compound & symmetry & system & functional & result \\
\hline
Cl₃Gd₃O₆W & P6₃/m, hexagonal & - & r2SCAN meta-GGA & isochoric heat capacity (50 K) 62 J/(mol K); isochoric heat capacity (100 K) 140 J/(mol K); isochoric heat capacity (200 K) 225 J/(mol K); isochoric heat capacity (298 K) 265 J/(mol K); isochoric heat capacity (600 K) 306 J/(mol K); isochoric heat capacity (1000 K) 317 J/(mol K) \\
AuF₆Ni & R3̄, rhombohedral & - & r2SCAN+U & isochoric heat capacity (50 K) 32.8 J/(mol K); isochoric heat capacity (100 K) 83.2 J/(mol K); isochoric heat capacity (200 K) 142.4 J/(mol K); isochoric heat capacity (298 K) 168.0 J/(mol K); isochoric heat capacity (600 K) 190.4 J/(mol K); isochoric heat capacity (1000 K) 196.0 J/(mol K) \\
Ni₄Pd & C2/m, monoclinic & (100)-oriented surface, d_slab = 10.8 Å & PBEsol+DMFT & electronic heat capacity coefficient γ 141.25 mJ/(mol K²) \\
HgZnTe2 & Pmn21 & - & r2SCAN+rVV10 & isochoric heat capacity (50 K) 51.6 J/(mol K); isochoric heat capacity (100 K) 80.4 J/(mol K); isochoric heat capacity (200 K) 94.0 J/(mol K); isochoric heat capacity (298 K) 97.2 J/(mol K); isochoric heat capacity (600 K) 99.2 J/(mol K); isochoric heat capacity (1000 K) 99.6 J/(mol K) \\